1. Ge3IrLa (I4mm): HSE06 + spin-orbit coupling ratio of electrical conductivity to relaxation time at 300 K without doping 300 ×10¹⁸ per Ω m s, ratio of electrical conductivity to relaxation time at 600 K without doping 300 ×10¹⁸ per Ω m s, ratio of electrical conductivity to relaxation time at 900 K without doping 300 ×10¹⁸ per Ω m s
2. BaCuS2SeY (Cmcm): HSE06 + spin-orbit coupling ratio of electrical conductivity to relaxation time at 900 K without doping 2.6e-05 ×10¹⁸ per Ω m s